First-principles data

compound, symmetry, theory, result, measured
GaZn2CuTe4, I-42m, Boltzmann equation in r2SCAN+rVV10, "share of the lattice thermal conductivity that is tunnelling between modes at 300 K by the Boltzmann equation in r2SCAN 1.06 %; ratio of the best direction's lattice thermal conductivity to the worst's at 300 K by the Boltzmann equation in r2SCAN 1.00; lattice thermal conductivity in its worst direction at 300 K by the Boltzmann equation in r2SCAN 13.12 W/(m K); mean width of the phonons, as a share of their frequency, at 300 K by the Boltzmann equation in r2SCAN 1.01 %; mean lattice thermal conductivity in r2SCAN with dispersion forces at 300 K 13.16 W/(m K)", -
ordered Sc2Se2.5S0.5, C2/m, Boltzmann equation in r2SCAN, "share of the lattice thermal conductivity that is tunnelling between modes at 300 K by the Boltzmann equation in r2SCAN 5.46 %; mean width of the phonons, as a share of their frequency, at 300 K by the Boltzmann equation in r2SCAN 1.94 %", -
zincblende GaN, F-43m, Boltzmann equation in r2SCAN, "share of the lattice thermal conductivity that is tunnelling between modes at 300 K by the Boltzmann equation in r2SCAN 1.00 %; ratio of the best direction's lattice thermal conductivity to the worst's at 300 K by the Boltzmann equation in r2SCAN 1.00; lattice thermal conductivity in its worst direction at 300 K by the Boltzmann equation in r2SCAN 224.11 W/(m K); mean width of the phonons, as a share of their frequency, at 300 K by the Boltzmann equation in r2SCAN 0.20 %; mean lattice thermal conductivity in r2SCAN at 300 K 224.1 W/(m K)", "GaN (wurtzite, P63mc): thermal conductivity = 2.3 W/(cm K) (298 K)"
InCu2BS4, I-4, Boltzmann equation in r2SCAN, "share of the lattice thermal conductivity that is tunnelling between modes at 300 K by the Boltzmann equation in r2SCAN 3.43 %; ratio of the best direction's lattice thermal conductivity to the worst's at 300 K by the Boltzmann equation in r2SCAN 1.03; lattice thermal conductivity in its worst direction at 300 K by the Boltzmann equation in r2SCAN 4.26 W/(m K); mean width of the phonons, as a share of their frequency, at 300 K by the Boltzmann equation in r2SCAN 3.57 %; mean lattice thermal conductivity in r2SCAN at 300 K 4.34 W/(m K)", -
chalcopyrite CdSiAs2, I-42d, Boltzmann equation in r2SCAN, "share of the lattice thermal conductivity that is tunnelling between modes at 300 K by the Boltzmann equation in r2SCAN 2.00 %; ratio of the best direction's lattice thermal conductivity to the worst's at 300 K by the Boltzmann equation in r2SCAN 1.12; lattice thermal conductivity in its worst direction at 300 K by the Boltzmann equation in r2SCAN 7.15 W/(m K); mean width of the phonons, as a share of their frequency, at 300 K by the Boltzmann equation in r2SCAN 1.00 %; mean lattice thermal conductivity at 300 K by the Boltzmann equation in r2SCAN 7.71 W/(m K); mean lattice thermal conductivity in r2SCAN at 300 K in grains of 20 nm 1.65 W/(m K)", -
ZnMg2O3, P-3m1, Boltzmann equation in r2SCAN, "share of the lattice thermal conductivity that is tunnelling between modes at 300 K by the Boltzmann equation in r2SCAN 3.96 %; ratio of the best direction's lattice thermal conductivity to the worst's at 300 K by the Boltzmann equation in r2SCAN 1.59; lattice thermal conductivity in r2SCAN at 300 K in the worst direction 9.00 W/(m K); mean width of the phonons, as a share of their frequency, at 300 K by the Boltzmann equation in r2SCAN 1.92 %; mean lattice thermal conductivity at 300 K by the Boltzmann equation in r2SCAN 12.54 W/(m K)", -
ordered BiSbTe1.5Se1.5, R3m, Boltzmann equation in r2SCAN+rVV10, "share of the lattice thermal conductivity that is tunnelling between modes at 300 K by the Boltzmann equation in r2SCAN 14.00 %; mean width of the phonons, as a share of their frequency, at 300 K by the Boltzmann equation in r2SCAN 3.70 %; mean lattice thermal conductivity at 300 K by the Boltzmann equation in r2SCAN 1.45 W/(m K)", -
PtNiS2, P4_2/m, Boltzmann equation in r2SCAN, "share of the lattice thermal conductivity that is tunnelling between modes at 300 K by the Boltzmann equation in r2SCAN 0.72 %; mean width of the phonons, as a share of their frequency, at 300 K by the Boltzmann equation in r2SCAN 0.45 %", -
Lu3TaO7, C2221, Boltzmann equation in r2SCAN, "share of the lattice thermal conductivity that is tunnelling between modes at 300 K by the Boltzmann equation in r2SCAN 29.54 %; ratio of the best direction's lattice thermal conductivity to the worst's at 300 K by the Boltzmann equation in r2SCAN 1.46; lattice thermal conductivity in its worst direction at 300 K by the Boltzmann equation in r2SCAN 1.81 W/(m K); mean width of the phonons, as a share of their frequency, at 300 K by the Boltzmann equation in r2SCAN 4.33 %; mean lattice thermal conductivity in r2SCAN at 300 K 2.15 W/(m K)", -
RuTeSe, P2_13, Boltzmann equation in r2SCAN, "share of the lattice thermal conductivity that is tunnelling between modes at 300 K by the Boltzmann equation in r2SCAN 1.05 %; ratio of the best direction's lattice thermal conductivity to the worst's at 300 K by the Boltzmann equation in r2SCAN 1.00; lattice thermal conductivity in its worst direction at 300 K by the Boltzmann equation in r2SCAN 15.02 W/(m K); mean width of the phonons, as a share of their frequency, at 300 K by the Boltzmann equation in r2SCAN 0.21 %; mean lattice thermal conductivity at 300 K by the Boltzmann equation in r2SCAN 15.02 W/(m K)", -
Ba4PdO6, R-3c, Boltzmann equation in r2SCAN, "share of the lattice thermal conductivity that is tunnelling between modes at 300 K by the Boltzmann equation in r2SCAN 10.75 %; ratio of the best direction's lattice thermal conductivity to the worst's at 300 K by the Boltzmann equation in r2SCAN 1.23; lattice thermal conductivity in its worst direction at 300 K by the Boltzmann equation in r2SCAN 2.66 W/(m K); mean width of the phonons, as a share of their frequency, at 300 K by the Boltzmann equation in r2SCAN 2.32 %; mean lattice thermal conductivity at 300 K by the Boltzmann equation in r2SCAN 2.87 W/(m K)", -
ordered Sn0.5Ge0.5Te, Pmc2_1, Boltzmann equation in r2SCAN+rVV10, "share of the lattice thermal conductivity that is tunnelling between modes at 300 K by the Boltzmann equation in r2SCAN 4.25 %; ratio of the best direction's lattice thermal conductivity to the worst's at 300 K by the Boltzmann equation in r2SCAN 3.84; lattice thermal conductivity in its worst direction at 300 K by the Boltzmann equation in r2SCAN 0.72 W/(m K); mean width of the phonons, as a share of their frequency, at 300 K by the Boltzmann equation in r2SCAN 1.68 %; mean lattice thermal conductivity at 300 K by the Boltzmann equation in r2SCAN 1.61 W/(m K)", -